Compound	Space group	Method	Calculated band gap [eV]
LiBaAs	P63/mmc, No. 194	HSE03	1.39
BaCaCu4O6	P21/m	DFT-PBEsol	0.32
BaZnCo2F8	P-1	DFT-HSE06	4.70
Sc2Ta2C3N	R-3m, No. 166	DFT-r2SCAN	0.00